Calculated properties

Q: What does r2SCAN give for Sn3Ge2Si7 (Cm)?
A: The shortest Sn–neighbor distance in the first coordination shell is 2.539 Å and the longest Sn bond length in the first coordination shell is 2.757 Å.